First-principles data

We ran r2SCAN's bands fitted to HSE06's (with spin-orbit coupling) on tetragonal Ga4SnSb2Se in I-4 (temperature: 600, bands: hse06, doping: 19) and found that its band gap (+) or band overlap (−) of the band structure used, in HSE06 with SOC is 0.36 eV.